Computed values

r2SCAN, for the best-conducting or the mean polarisation gives Mg<sub>5</sub>CuHg<sub>3</sub> (P6<sub>3</sub>/mcm, No. 193) an energy of the lowest plasmon for the best-conducting or the mean polarisation of 10.64 eV.